DFT results

Formula, Theory, Remark, Allen-Feldman thermal conductivity (600 K) [W/(m K)]
melt-quenched amorphous Lu2O3-doped HfO2 (22 mol% Lu2O3), r2SCAN+rVV10, a learned potential made the glass; this method failed its lab check; its conductivities tend to be low, 0.934